{"formula": "sodium chromium hafnium sulfide Na2Cr2HfS6", "sg": "C2/m", "xc": "r²SCAN", "formation energy relative to the convex hull [meV/atom]": 0.0, "atomisation energy per atom [eV per atom]": 4.45, "volumetric mass density [g/cc]": 3.93, "spin-orbit-corrected formation energy per atom [eV per atom]": -1.430}
{"formula": "RbI (100) (Fm-3m)/B6O (01-12) (R-3m) interface", "xc": "r2SCAN+rVV10 with HSE06 band edges", "hole barrier from RbI into B6O [eV]": -1.80, "electron barrier from B6O into RbI [eV]": 0.000177}
{"formula": "strontium lead uranium oxide SrPbU2O8", "sg": "R-3m", "xc": "HSE06", "calculated Eg^dir [eV]": 3.40, "calculated band-gap energy (incl. SOC) [eV]": 2.91, "calculated direct band gap with SOC [eV]": 3.07}
{"formula": "Fe3Al", "sg": "Fm-3m", "case": "+2% biaxial strain in the (001) plane", "xc": "TASK", "density of states N(E) averaged over approximately EF ± 0.2 eV [states/eV per atom]": 0.580, "Fermi-surface average of vF [10⁵ m/s]": 4.347, "spin polarization ratio near the Fermi energy [%]": -50.36, "maximum site-projected spin moment [μ_B]": 2.707, "measured": "unstrained Fe3Al (Fm-3m): ordered moment 1.46 μB (for Fe, Fe II site, average)"}
{"formula": "YSc5Al3 intermetallic", "sg": "P63/mcm", "xc": "r²SCAN", "shortest Sc–Al bond length [angstrom]": 2.80, "NN Sc–Sc separation [angstrom]": 3.14, "NN Y–Y separation [angstrom]": 3.14}
{"formula": "indium uranium telluride In2UTe3", "sg": "C2/m", "xc": "r2SCAN+rVV10", "DOS at EF [per eV per atom]": 0.43}
{"formula": "calcium copper tin phosphide Ca3Cu2Sn2P4", "sg": "P-3m1", "xc": "r2SCAN+rVV10", "shear modulus [GPa]": 35.8, "Young's modulus [GPa]": 87.0, "Poisson's coefficient ν": 0.22, "volumetric mass density [g/cc]": 4.25, "bulk modulus (K) [GPa]": 45.7, "A^U": 0.95}
{"formula": "La2B8O15", "sg": "P2/c", "xc": "r²SCAN", "calculated Eg^dir [eV]": 5.19}